Calculated properties

At the DD-RSH-CAM level, O vacancy in LaSiBO5 (P31) (site 3a at -0.05 0.95 0.45) (remark: further charges may be stable) shows an E(2+/0) - E_VBM of 5.45 eV and an E_CBM - E(2+/0) of 3.73 eV.